Calculated properties

Formula; Symmetry; Theory; Si–neighbour distance averaged over the 4 closest atoms [Å]; Ge–neighbour distance averaged over the 4 closest atoms [Å]
Mg2SiGeO6; Cm; DFT (PBEsol); 1.670; 1.876